Simulation summary

Within SOGGA, Mn₂Fe₂Co (#69) (remark: another spin order may be lower) is found to have a total magnetic moment of 8.03 μB per formula unit.

Within r²SCAN, Ba₂GeN (#14) is found to have a total magnetic moment of 0.00 μB per formula unit.